According to PBE, Cs2Se (space group P63/mmc) has a unit cell volume (6 atoms) of 261.7 Å³.

According to r2SCAN, ScAlGe (space group I4/mmm) has a unit cell volume (12 atoms) of 214.2 Å³.